{"compound": "rhombohedral Ti4C2ON", "space_group": "R-3m", "method": "r2SCAN", "D(E_F) [per eV per atom]": 0.42}